1. cobalt monoboride (Pnma, No. 62): r²SCANh unit cell volume 59.52 Å³, number of formula units Z 4, volume per atom 7.440 Å³
2. BaMo(PO4)2 (P-1): r²SCAN+U cell volume V (Z = 1) 170.5 Å³
3. PdSe2O5 (C2/c, No. 15): rev-vdW-DF2 cell volume (32 atoms) 463.0 Å³
4. BaSr2O3 (P-3m1, No. 164): r²SCAN volume of the unit cell (6 atoms) 110.9 Å³
5. ZrSn2 (P6222): HSE unit cell volume (9 atoms) 202.6 Å³, volume per atom 22.51 Å³
6. NH4Te2 (I-42m, No. 121): r²SCAN+rVV10 volume of the unit cell 232.4 Å³, number of atoms in the cell 14, volume per atom 16.60 Å³
7. SrRh2GeP (I4mm): r²SCAN+rVV10 conventional cell volume (Z = 2) 181.3 Å³
8. Sr2RhFeSi2 (P-4m2, No. 115): r²SCAN unit cell volume 146.2 Å³, number of atoms in the cell 6
9. BiSbSe3 (R3m): PET-OMat-S+D3(BJ) (machine-learned potential) conventional cell volume (hexagonal axes) 410.7 Å³, number of formula units Z 3
10. TiNiAl2 (Cmcm, No. 63): r²SCAN cell volume 229.1 Å³, number of atoms in the cell 16
11. Ru3ZrSi2 (P-3m1, No. 164): PET-OMAD-S (machine-learned potential) cell volume V 82.52 Å³, number of formula units Z 1
12. VTaTe4 (P2/m, No. 10): PBE+D3(BJ) volume of the conventional unit cell (6 atoms) 148.0 Å³
13. Ta3AsTe3 (P63/m, No. 176): GGA-PBEsol unit cell volume (14 atoms) 323.4 Å³
14. BaAl2Te4 (I422, No. 97): HSE volume of the unit cell (14 atoms) 500.4 Å³, volume per atom 35.74 Å³
15. glaserite-type K3NaSe2O8: SevenNet-0+D3(BJ) (machine-learned potential) unit cell volume 226.3 Å³, number of atoms in the cell 14, volume per atom 16.16 Å³
16. B2 RuAl (Pm-3m): GGA-PBE unit cell volume 27.08 Å³, number of atoms in the cell 2, volume per atom 13.54 Å³
17. Li2CaOS (P4/mmm, No. 123): r²SCAN+D4 cell volume V 71.89 Å³, number of atoms in the cell 5
18. Zn2SeTe (P2): GGA-PBEsol unit cell volume 271.4 Å³, number of formula units Z 3
19. TiSiAs (P4/nmm, No. 129): r²SCAN unit cell volume 94.26 Å³, number of formula units Z 2
20. CoZnSn2O6 (R3, No. 146): HSE cell volume (hexagonal axes, Z = 3) 342.0 Å³, volume per atom 11.40 Å³
21. Fe2Pd7 (C2/m, No. 12): r²SCAN volume of the unit cell (18 atoms) 260.3 Å³, volume per atom 14.46 Å³
22. TiTaNbRu3 (P4mm, No. 99): PET-MAD-S 1.6 (machine-learned potential) volume of the conventional unit cell (6 atoms) 92.81 Å³
23. PdAsSe (P213, No. 198): GGA-PBE cell volume 235.9 Å³, number of atoms in the cell 12, volume per atom 19.66 Å³
24. Cu2Al2S3Se (C2, No. 5): PET-OMat-S (machine-learned potential) conventional cell volume (16 atoms) 311.8 Å³, volume per atom 19.49 Å³
25. Y2RhIrB2N2 (P-4m2, No. 115): r²SCAN unit cell volume 102.3 Å³, number of formula units Z 1, volume per atom 12.79 Å³
26. Rb2Ra2S2O (Cm): r²SCAN conventional cell volume (Z = 2) 539.8 Å³
27. TaSi5C4Ge2 (P3m1): HSE cell volume V 162.5 Å³, number of atoms in the cell 12
28. GeSi3O8 (Immm): PET-OMat-S (machine-learned potential) cell volume V 203.0 Å³, number of atoms in the cell 24, volume per atom 8.457 Å³
29. LuTl3 (Pm-3m): DFT-LDA cell volume V (4 atoms) 95.34 Å³, volume per atom 23.83 Å³
30. Y5Si3 (P63/mcm, No. 193): RPBE cell volume V (16 atoms) 404.3 Å³
31. RbBaBi (P63/mmc, No. 194): r²SCAN+rVV10 unit-cell volume 248.4 Å³, number of formula units Z 2
32. Mg5Pd (P4/mmm): HSE unit cell volume 122.8 Å³, number of atoms in the cell 6